With r2SCAN+rVV10, we obtain for rubidium strontium chloride (RbSrCl3) in Pnma a formation energy of -2.66 eV/atom.

With DD-r2SCANH with spin-orbit coupling, we obtain for KRbSiF6 in P6_3mc a calculated bandgap of 14.06 eV.

Calculations on sodium silver fluoride (NaAgF2) in R-3m with r2SCAN yield a crystal density of 4.69 g/cm3, a ΔE vs. competing phases of 22 meV per atom and a cohesive energy of 3.46 eV/atom.

Calculations on Pb2Sc2O5 in Pbam with r2SCAN yield a high-frequency dielectric constant ε∞ of 5.64, a minimum optical phonon frequency at q = 0 of 53 cm^-1 and a highest Γ-point phonon frequency including LO–TO splitting of 703 cm^-1.